When Sr2Rh3Mg (R-3m) is calculated with PBEsol+DMFT, the largest paramagnetic-state d-shell local moment at long times is 0.097 Bohr magnetons, the highest instantaneous on-site magnetic moment of the d electrons is 1.051 Bohr magnetons and the quasiparticle mass renormalization is 1.212.
We ran r²SCAN on Mn3CoNi4 (C2/m) and found that its crystal density is 8.17 g cm⁻³, its signed distance to the hull of all other phases (positive above) is 193 meV/atom, its cohesive energy per atom is 4.17 eV/atom and its Fermi-level density of states is 0.69 per eV per atom.
When GaSr2SbAs (P2_1/m, #11) is calculated with r²SCAN+rVV10, the g(E_F) is 0.42 per eV per atom.
We ran r²SCAN+rVV10 shifted to the HSE06 gap on TlGeCl3 (P21/m) and found that its index of refraction for b-polarized light (589 nm) is 2.10, its refractive index at 589 nm at 24° to the c axis is 2.11 and its RI at 589 nm (vibration direction 11° from a) is 2.17.
When a PdMg4Sr(001) slab (Pmma, #51) (Sr-terminated, with 2 Mg beneath) is calculated with r²SCAN, the outward shift δz of outer Sr atoms with respect to mid-slab is -0.08 Å.
When IrGe4 (P3121) is calculated with r²SCAN, the average QTAIM charge of Ir is -0.96 e and the average QTAIM charge of Ge is 0.24 e.
When galena (lead monosulfide) (Fm-3m, #225) (+1.5% uniaxial strain along [110]) is calculated with r²SCAN, the theoretical E_g^dir is 0.639 eV. In experiments on unstrained PbS (rocksalt, Fm-3m), the smallest direct gap is 0.41 eV (300 K).
When p-type transport in Ru3ZrC (Pm-3m, #221) is calculated with r²SCAN + SOC (remark: The undoped crystal's own electrons and holes change the coefficient by 10 μV/K or more up to 10²¹ per cm³ at 300 K, up to 10²¹ at 600 K and up to 10²¹ at 900 K, and the second set's often at heavier doping and lower temperature too. Those values hang on the overlap, and on giving electrons and holes the same relaxation time. r2SCAN can close a real gap. HSE06 gives these bands no gap), the peak thermoelectric power factor per relaxation time at room temperature is 0.0069 ×10¹⁰ W/(m K² s), the peak thermoelectric power factor per relaxation time at 600 K is 0.035 ×10¹⁰ W/(m K² s) and the peak thermoelectric power factor per relaxation time at 900 K is 0.13 ×10¹⁰ W/(m K² s).
We ran r²SCAN on Mg4Pt7Ge6 (Im-3m) and found that its volume is 16.3 A^3/atom.
We ran r²SCAN on AgHg2GaS4 (I-42m) and found that its aa component of the lattice thermal conductivity tensor at room temperature (BTE with r2SCAN force constants) is 0.42 W m-1 K-1, its r2SCAN lattice thermal conductivity κ_L in the b direction at room temperature from the phonon Boltzmann equation is 0.42 W m-1 K-1, its r2SCAN BTE lattice thermal conductivity along c at room temperature is 0.28 W m-1 K-1, its phonon MFP at 50% of cumulative κ_L at room temperature from the Boltzmann transport equation with r2SCAN is 2.9 nm, its mean κ_lat at room temperature with no phonon–isotope scattering (r2SCAN phonon BTE) is 0.38 W m-1 K-1 and its relative weight of four-phonon processes in the scattering of heat-conducting phonons at room temperature (r2SCAN Boltzmann transport) is 46.4 %.
We ran r²SCAN with HSE06 band edges on Al on Zr's site in Mg6ZrO8 (Fm-3m) (remark: further charges may be stable; The perfect crystal gains by a distortion that a defect or a carrier set off in another calculation, so it is probably unstable at 0 K, and these numbers are for the undistorted form; Its formation energy is below zero at every Fermi level, so either the crystal takes up this defect in bulk, or a competing phase that would limit it isn't listed) and found that its acceptor level (0/1-) above E_v is 1.48 eV and its acceptor level (0/1-) below E_c is 4.73 eV.
We ran HSE06 on FeAcLiH6 (P3m1, #156) and found that its conduction-band effective mass is 0.99 m0.
We ran r²SCAN on Cd2OS (Cmc21) and found that its static dielectric constant ε_0 is 13.5.
We ran r²SCAN+rVV10 on PtRhAc4Br2 (P2/m, #10) and found that its ρ × λ (worst axis) is 198 ×10⁻¹⁶ Ω m².
When InRe5Y3 (P6_3/mmc, #194) is calculated with r²SCAN, the magnetic moment per atom is 0.00 Bohr magnetons per atom.
We ran r²SCAN + SOC on conduction electrons in CrLa2O6 (C2/c, #15) (remark: The electrons are so heavy that they may hop rather than move in bands, which the calculation assumes) and found that its thermoelectric power (TEP) at room temperature with doping of 1e+18 per cubic centimetre is -807 μV K⁻¹, its thermoelectric power (TEP) at room temperature with doping of 1e+19 per cubic centimetre is -609 μV K⁻¹, its thermoelectric power (TEP) at room temperature with doping of 1e+20 per cubic centimetre is -411 μV K⁻¹ and its thermoelectric power (TEP) at room temperature with doping of 1e+21 per cubic centimetre is -220 μV K⁻¹.
We ran PET-MAD-S 1.6 (machine-learned potential) on Al2W5C3 (R-3m, #166) (-1.5% biaxial strain in the (11-20) plane) and found that its volume is 12.5 A^3/atom.
When conduction electrons in Ba4TeSe3 (Pmmm, #47) is calculated with r²SCAN + SOC, the thermoelectric power (TEP) at 600 K with doping of 1e+18 per cubic centimetre is -587 μV K⁻¹, the thermoelectric power (TEP) at 600 K with doping of 1e+19 per cubic centimetre is -389 μV K⁻¹, the thermoelectric power (TEP) at 600 K with doping of 1e+20 per cubic centimetre is -200 μV K⁻¹ and the thermoelectric power (TEP) at 600 K with doping of 1e+21 per cubic centimetre is -62 μV K⁻¹.
We ran r²SCAN+U on Fe3O2F4 (Pm, #6) and found that its number of electrons in occupied 3d states per Fe atom is 5.8, its centroid of the occupied Fe 3d PDOS (E_VBM = 0) is -5.78 eV, its number of electrons in occupied 2p states per O atom is 5.2, its centroid of the occupied O 2p PDOS (E_VBM = 0) is -3.79 eV, its number of electrons in occupied 2p states per F atom is 5.7 and its centroid of the occupied F 2p PDOS (E_VBM = 0) is -5.81 eV.
When Sn4Fe2Y3 (P-1, #2) is calculated with r²SCAN, the shear modulus G is 40.4 GPa, the Young's modulus (Y) is 103 GPa, the Poisson's ratio ν is 0.27, the crystal density is 6.67 g cm⁻³, the incompressibility K is 73.3 GPa and the A^U is 1.2.
When Ti4Sn3SrO12 (Amm2, #38) (-1.5% uniaxial strain along [010], other dimensions held) is calculated with r²SCAN (remark: doubtful), the conduction-band effective mass is 1.30 m0.
When Cu2AgGa2 (Cmmm) is calculated with r²SCAN, the real permittivity ε′ at 633 nm is -13 and the ε_2 at 633 nm is 18.
When Ni2Ca6Sr (Immm, #71) is calculated with r²SCAN, the average QTAIM charge of Sr is -0.02 e, the average QTAIM charge of Ca is 0.87 e and the average QTAIM charge of Ni is -2.59 e.
We ran r²SCAN with HSE06 band edges on titanium at an interstitial site (Ti_i) in B-ditantalum pentoxide (in the growth that favours it most) and found that its defect formation energy at mid-gap is -4.31 eV.